DFT results

Q: What does PET-OMAD-S (machine-learned potential) give for In2B2NSb3 in P3m1?
A: The unit-cell volume (Z = 1) is 164.1 Å³.

Task: estimate the PET-OMat-S (machine-learned potential) result for ZrTi2PdSi4 in Pm.
Answer: unit cell volume 125.7 Å³ and number of atoms in the cell 8

Task: estimate the PBEsol result for BaAg2HfSe4 in I222.
Answer: conventional cell volume (16 atoms) 430.7 Å³

Task: estimate the PBE result for Zr5C2N3 in I4/mmm.
Answer: unit cell volume 249.5 Å³ and number of atoms in the cell 20

Task: estimate the PBE result for Ga3BiO7 in R3m.
Answer: volume of the unit cell (hexagonal axes, 33 atoms) 423.9 Å³

Q: What does PBEsol give for MgY2SiO6 in R-3?
A: The cell volume (hexagonal axes) is 306.3 Å³ and the number of formula units Z is 3.

Task: estimate the PBE result for Mn3Si in P6_3/mmc.
Answer: volume of the unit cell 91.68 Å³ and number of formula units Z 2

Task: estimate the HSE06 result for ScNiCoIn in F-43m.
Answer: conventional cell volume 250.2 Å³, number of atoms in the cell 16 and volume per atom 15.64 Å³

Task: estimate the r2SCAN+U+rVV10 result for Cu2MnCl5 in Cm.
Answer: cell volume 365.8 Å³, number of formula units Z 2 and volume per atom 22.86 Å³

Q: What does PBEsol give for antifluorite Mg2Ge?
A: The unit cell volume is 257.2 Å³ and the number of atoms in the cell is 12.

Task: estimate the r2SCAN result for Sr2Ca3Si2N6 in C2/m.
Answer: cell volume V (Z = 2) 392.9 Å³ and volume per atom 15.11 Å³

Q: What does LDA give for ordered CdSe0.5Te0.5 in P3m1?
A: The volume of the unit cell is 118.9 Å³ and the number of atoms in the cell is 4.

Task: estimate the HSE06 result for BaCaHf2O6 in R3.
Answer: unit cell volume (hexagonal axes) 415.8 Å³ and number of formula units Z 3

Q: What does r2SCAN give for Cd2Au2S3 in P-6m2?
A: The cell volume V (7 atoms) is 176.3 Å³.

Q: What does PET-OMat-S+D3(BJ) (machine-learned potential) give for InSbNi2O6 in R3?
A: The unit-cell volume (hexagonal axes, 30 atoms) is 338.2 Å³.

Q: What does PET-OMAD-S (machine-learned potential) give for In3AlSb4 in R3m?
A: The cell volume (hexagonal axes) is 795.4 Å³, the number of formula units Z is 3 and the volume per atom is 33.14 Å³.

Task: estimate the PBEsol result for InGaAsSb in Pmn2_1.
Answer: conventional cell volume (8 atoms) 225.3 Å³ and volume per atom 28.16 Å³

Q: What does PBEsol give for Mo6SbS8 in R-3?
A: The unit cell volume (hexagonal axes) is 797.0 Å³ and the number of atoms in the cell is 45.

Q: What does PET-MAD-S 1.6 (machine-learned potential) give for Ga4Al2SbAs5 in C2?
A: The cell volume (Z = 2) is 466.7 Å³.

Q: What does PBEsol give for AgAlS2 in Pna2_1?
A: The unit-cell volume is 331.7 Å³ and the number of atoms in the cell is 16.

Q: What does BLYP give for KInS2 in C2/c?
A: The unit-cell volume (64 atoms) is 1997 Å³ and the volume per atom is 31.20 Å³.

Q: What does vdW-DF-cx give for Al4PSb3 in I-42m?
A: The unit cell volume is 431.7 Å³ and the number of formula units Z is 2.

Task: estimate the HSE06 result for LaIrIn3 in I4mm.
Answer: unit cell volume (Z = 2) 244.4 Å³ and volume per atom 24.44 Å³

Task: estimate the PBE result for Cr3N2 in I4/mmm.
Answer: unit cell volume (10 atoms) 93.50 Å³

Q: What does PBE give for HfZrGeTiO8 in P2?
A: The volume of the unit cell is 154.0 Å³ and the number of formula units Z is 1.

Task: estimate the HSE06 result for ordered In0.5Al0.5Sb in P-4m2.
Answer: volume of the conventional unit cell 128.1 Å³, number of atoms in the cell 4 and volume per atom 32.03 Å³

Task: estimate the r2SCAN result for KBS2 in R-3c.
Answer: conventional cell volume (hexagonal axes, Z = 18) 1792 Å³

Task: estimate the r2SCAN+rVV10 result for Mg4Rh2AgAuSb4 in I-4.
Answer: cell volume V 504.2 Å³ and number of atoms in the cell 24

Task: estimate the r2SCAN+rVV10 result for GeI2Br2 in F-43m.
Answer: unit cell volume (40 atoms) 1616 Å³ and volume per atom 40.39 Å³

Q: What does r2SCAN give for AlTi3Si3O12N in R3?
A: The unit cell volume (hexagonal axes, Z = 3) is 621.0 Å³.

Task: estimate the PBE result for Cs3NaTe in Pnma.
Answer: unit cell volume 1431 Å³ and number of atoms in the cell 20

Q: What does LDA give for GeSb2Se2Te2 in Imm2?
A: The volume of the unit cell is 391.2 Å³, the number of atoms in the cell is 14 and the volume per atom is 27.94 Å³.